Simulation summary

Crystal & Space group & System & Theory & Misfit strain for the best simple lattice match to Cu(001) [%] & Minimal coincident interface area (MCIA) with Cu(001) at 2% tolerance [Å²] \\
\hline
MoGa$_{2}$ & Cmcm & substrate: Cu(001) & r²SCAN & 1.9 & 13 \\